Simulation summary

r2SCAN+rVV10 run on C19H10BrCl3O (P-1) finished: formation energy from the elements = -0.03 eV atom⁻¹
r2SCAN run on SrLaPdGe2 (C2/m) finished: formation energy from the elements = -0.88 eV atom⁻¹
r2SCAN+D3(BJ) run on tetragonal ordered YOBr0.5I0.5 (P4mm) finished: formation energy from the elements = -3.27 eV atom⁻¹
r2SCAN run on monoclinic Au3InAl (P21/m) finished: formation energy from the elements = -0.26 eV atom⁻¹
HSE06 run on tetragonal Zr4Nb3 (I4/mmm) finished: formation energy from the elements = 0.20 eV atom⁻¹
r2SCAN run on LaBO3 (Cmcm) finished: formation energy from the elements = -3.30 eV atom⁻¹
HSE06 run on tetragonal SnPb5Si2 (I-4) finished: formation energy from the elements = 0.33 eV atom⁻¹
r2SCAN run on tetragonal MgRuTeO6 (P42nm) finished: formation energy from the elements = -1.58 eV atom⁻¹